Simulation summary

Task: estimate the PET-MAD-S 1.6 (machine-learned potential) result for Ba₄Ru₄As₃PF₄ [#107].
Answer: cell volume 651.8 Å³ and number of formula units Z 2

Task: estimate the r²SCAN result for AuGaHfO₃ [#14].
Answer: cell volume (72 atoms) 962.6 Å³

Q: What does r²SCAN+SOC give for SrIr2Ge2 [Fmmm]?
A: The cell volume is 380.2 Å³, the number of formula units Z is 4 and the volume per atom is 19.01 Å³.

Q: What does PBEsol give for W₂MoCo [#225]?
A: The cell volume (16 atoms) is 229.6 Å³.

Task: estimate the PBEsol+D3(BJ) result for CsPSO₂ [#71] (remark: doubtful: it relaxed to a cell whose proportions differ from the given one's by over 8%).
Answer: cell volume 443.3 Å³, number of atoms in the cell 20 and volume per atom 22.16 Å³

Task: estimate the r²SCAN+rVV10 result for Cs₂Li₂SiSe₄ [#2].
Answer: cell volume (Z = 2) 526.5 Å³

Q: What does MACE-MPA-0 (machine-learned potential) give for URu₄B [#191]?
A: The cell volume (Z = 2) is 180.9 Å³.

Q: What does r²SCAN give for AuAsI4 [C2]?
A: The cell volume (12 atoms) is 483.5 Å³.

Task: estimate the r²SCAN+D3(BJ)+SOC result for In₄PBi₃ [#215].
Answer: cell volume 276.6 Å³, number of formula units Z 1 and volume per atom 34.58 Å³

Task: estimate the r²SCAN result for Zr₂Be₂SiB [#59].
Answer: cell volume (Z = 2) 157.6 Å³

Q: What does SevenNet-0+D3(BJ) (machine-learned potential) give for CaHfSiO₅ [#15]?
A: The cell volume is 404.9 Å³, the number of formula units Z is 4 and the volume per atom is 12.65 Å³.

Q: What does LDA give for CsI₂ [#12]?
A: The cell volume is 568.5 Å³ and the number of formula units Z is 4.

Task: estimate the r²SCAN+rVV10 result for PbMnTeI2 [P3m1].
Answer: cell volume (5 atoms) 170.7 Å³ and volume per atom 34.14 Å³

Q: What does PBEsol give for HfIrAu [#63]?
A: The cell volume is 208.1 Å³, the number of formula units Z is 4 and the volume per atom is 17.34 Å³.

Task: estimate the r²SCAN result for Sr₂AgGa₃ [#187].
Answer: cell volume (Z = 1) 155.5 Å³ and volume per atom 25.92 Å³

Task: estimate the PET-OMat-S (machine-learned potential) result for Ta₂Nb₂TiWN₆ [#174].
Answer: cell volume (Z = 1) 136.0 Å³

Task: estimate the OFR2 result for Ta₃S [#223].
Answer: cell volume (8 atoms) 130.1 Å³

Task: estimate the PET-MAD-S 1.6 (machine-learned potential) result for ScAu3Al2 [P4/mmm].
Answer: cell volume 103.7 Å³ and number of formula units Z 1

Q: What does r²SCAN+rVV10 give for rhombohedral bismuth selenide [#166]?
A: The cell volume (hexagonal axes) is 436.7 Å³ and the number of atoms in the cell is 15.

Task: estimate the MACE-MPA-0 (a learned potential that was trained on PBE), at its own relaxed structure and not DFT's result for rocksalt scandium nitride.
Answer: cell volume (8 atoms) 92.08 Å³ and volume per atom 11.51 Å³

Q: What does GFN1-xTB (tight binding) give for Ag6Sn [R-3m]?
A: The cell volume (hexagonal axes, 21 atoms) is 386.1 Å³ and the volume per atom is 18.39 Å³.

Task: estimate the r²SCAN result for ordered Hf₀.₇₅Zr₀.₂₅Al₂ [#156].
Answer: cell volume 206.5 Å³ and number of atoms in the cell 12

Q: What does r²SCAN+rVV10 give for Cs₄InAsCl₁₂ [#123]?
A: The cell volume is 530.8 Å³ and the number of formula units Z is 1.

Q: What does PBEsol give for WMo₃CrC₅ [#38]?
A: The cell volume is 196.4 Å³ and the number of atoms in the cell is 20.